{"compound": "HfCu3Te4", "space_group": "No. 215", "method": "r²SCAN, with a core hole", "mean Te 3d5/2 core-level binding energy from core-hole calculations [eV]": 571.85, "range of Te 3d5/2 core-level binding energies across sites [eV]": 0.00}